With HSE, we obtain for InN a theoretical minimum direct band gap of 0.67 eV. In experiments on it, the band gap is 0.7 eV (wurtzite, 298 K, approximate).
Calculations on WTi2S6 (P-31m) with PET-OMat-S (machine-learned potential) yield a volume per atom of 18.7 Å³ per atom.
Calculations on monoclinic F$_{3}$NaO$_{8}$Pr$_{2}$S$_{2}$ (C2/c) (temperature: 300 K) with r²SCAN yield a lattice thermal conductivity κ$_{L}$ of 1.7 W m⁻¹ K⁻¹, an isotopically pure lattice thermal conductivity of 1.7 W m⁻¹ K⁻¹, a lattice thermal conductivity κ$_{L}$ for 100 nm grains of 1.5 W m⁻¹ K⁻¹, a lattice component of thermal diffusivity of 0.72 mm²/s, an isochoric heat capacity per unit volume of 2.36 MJ/(m³ K) and a heat-capacity-weighted phonon–phonon linewidth in per cent of frequency of 3.8.
Calculations on PdPtCu (I4mm) with r²SCAN yield a bulk modulus K of 205 GPa.
With PBE0, we obtain for Ba2Sc2O5 (Pbam) a theoretical minimum direct band gap of 5.06 eV, a theoretical band gap in the presence of spin-orbit coupling of 4.90 eV, a D$_{calc}$ of 5.27 g/cm3 and a formation energy ΔE$_{cp}$ relative to the most competing phases of 17 meV per atom.
With r²SCAN, we obtain for tetragonal AlCa$_{2}$Ga$_{4}$Pd$_{3}$ (P$\bar{4}$m2) a Pd 4d electron count per atom (filled states) of 9.3, an occupied Pd 4d band center relative to the Fermi level of -3.48 eV, a Ga 4s electron count per atom (filled states) of 1.2, an occupied Ga 4s band center relative to the Fermi level of -6.53 eV, a Ga 4p electron count per atom (filled states) of 2.4 and an occupied Ga 4p band center relative to the Fermi level of -2.86 eV.
Calculations on conduction-band electrons in monoclinic LaO$_{9}$Ta$_{3}$ (C2/m) with HSE06 + SOC yield a thermopower at 300 K for a doping level of 1e+18 cm⁻³ of -484 μV K⁻¹, a thermopower at 300 K for a doping level of 1e+19 cm⁻³ of -290 μV K⁻¹, a thermopower at 300 K for a doping level of 1e+20 cm⁻³ of -127 μV K⁻¹ and a thermopower at 300 K for a doping level of 1e+21 cm⁻³ of -24 μV K⁻¹.
Calculations on monoclinic Ca$_{3}$N$_{6}$TaZr$_{2}$ (C2/m) with r²SCAN (remark: metallic, and in good metals electrons carry most of the heat) yield a ratio of bulk to shear moduli (K/G) of 1.32, a compressional wave velocity of 7.84 km/s, a transverse speed of sound of 4.81 km/s, an average acoustic velocity of 5.31 km/s, a Debye temp. of 676 K and a minimum lattice thermal conductivity κ$_{min}$ of 1.8 W m⁻¹ K⁻¹.